NTaTi in P4/nmm / hybrid DFT (HSE06) / cell volume V (6 atoms): 75.34 Å³ / volume per atom: 12.56 Å³
cubic cadmium sulphide in F-43m / DFT (r2SCAN) / cell volume V (8 atoms): 203.1 Å³
Ga6Np in P4/mmm / DFT (PBEsol) / cell volume V: 199.8 Å³ / number of formula units Z: 1
Pb2HfNbO6 in Fm-3m / DFT (PBEsol) / cell volume V: 540.6 Å³ / number of atoms in the cell: 40
permingeatite (Cu3SbSe4) / HSEsol / cell volume V: 352.6 Å³ / number of atoms in the cell: 16 / volume per atom: 22.04 Å³
S4Ti5 in I4/m / DFT (r2SCAN) / cell volume V: 296.1 Å³ / number of formula units Z: 2
FeO4Os in P2/c / r2SCAN+U / cell volume V: 126.2 Å³ / number of formula units Z: 2
Hf2MoN5Ti2 in R3m / DFT (PBE) / cell volume V (hexagonal axes): 316.8 Å³ / number of atoms in the cell: 30